Calculations on AsB5Ni12 [Immm] with r²SCAN yield a reflectivity at 450 nm of 52 %, a reflectivity at 550 nm of 58 %, a reflectivity at 633 nm of 59 % and a reflectivity at 650 nm of 60 %.
With HSE06, we obtain for AlBa3FO4 [Pnma] an ion-clamped dielectric constant of 3.26, an index of refraction of 1.80, a Δn of 0.030, a normal-incidence reflectance below the band gap of 0.082 and an αel of 15.8 Å³ per formula unit.
Calculations on substitutional Al on the Sn site (Al_Sn) (5-fold site) in Ir4MgSn3Sr2 [P-4m2] (doped with 8.33% aluminum) with r²SCAN yield a DOS within ~0.4 eV of EF of 0.382 states/eV per atom.
With r²SCAN with HSE06's shift, we obtain for melt-quenched amorphous Ge36Te30As27P7 (remark: a learned potential made the glass; this method failed a lab check: Tauc gap, between like materials) a calculated E_Tauc of 0.553 eV.